Simulation summary

intermetallic Rh2Co3 (I4/mmm, no. 139)
functional: PBEsol
magnetic moment: 5.2 μB/formula unit

nickel gallium germanide (Ni3Ga3Ge4) (Im-3m, no. 229)
functional: r2SCAN
magnetic moment: 0.00 μB/formula unit